DFT results

Calculations on monoclinic Hg4SSeTe2 (space group C2/m) with PET-OMat-S (machine-learned potential) yield a conventional cell volume of 418.4 Å³ and a number of atoms in the cell of 16.
With r2SCAN, we obtain for hafnium indium carbide MAX phase a cell volume V (8 atoms) of 140.6 Å³.
Calculations on VO2(B) (space group C2/m) with HSE06 yield a volume of the unit cell (24 atoms) of 270.7 Å³.
Calculations on cubic Sc3LuN (space group Pm-3m) with PET-OMat-S (machine-learned potential) yield a unit cell volume of 99.51 Å³ and a number of formula units Z of 1.